DFT results

Crystal & Space group & System & Method & Thermopower S with 1e+18 carriers/cm³ at 900 K [μV/K] & Thermopower S with 1e+19 carriers/cm³ at 900 K [μV/K] & Thermopower S with 1e+20 carriers/cm³ at 900 K [μV/K] & Thermopower S with 1e+21 carriers/cm³ at 900 K [μV/K] \\
\hline
tin telluride & Pnma & holes & HSE06 + spin-orbit coupling & -65 & 164 & 165 & 67 \\